Calculations on LaHgMo2O8 [P-1, #2] (window: 120 400) with DFT (r2SCAN) (remark: with a line 89% as strong at 324 cm⁻¹) yield a position of the strongest Raman peak between 120 and 400 cm⁻¹ of 180 cm⁻¹.